Simulation summary

DFT-r2SCAN run on Sc3Ti3N5 (R3m, No. 160) finished: cell volume V (hexagonal axes) = 371.2 Å³, number of formula units Z = 3
DFT-HSE06 run on AlB3P2Sb2 (Cmm2, No. 35) finished: cell volume V (16 atoms) = 269.7 Å³
DFT-r2SCAN run on Mn5Fe5Ga2 (C2/m, No. 12) finished: cell volume V = 313.0 Å³, number of atoms in the cell = 24
DFT-PBEsol run on Ga2AlNAs2 (Imm2) finished: cell volume V = 216.1 Å³, number of formula units Z = 2, volume per atom = 18.01 Å³
DFT-r2SCAN run on SrReON2 (P1, No. 1) finished: cell volume V (20 atoms) = 245.4 Å³
DFT-r2SCAN run on BaPdIn6 (P4/mmm, No. 123) finished: cell volume V = 212.7 Å³, number of formula units Z = 1
DFT-r2SCAN run on Ca4N2HCl (R-3m, No. 166) finished: cell volume V (hexagonal axes) = 421.0 Å³, number of atoms in the cell = 24
DFT-PBE run on CdAlInTe4 (I-4, No. 82) finished: cell volume V (14 atoms) = 495.2 Å³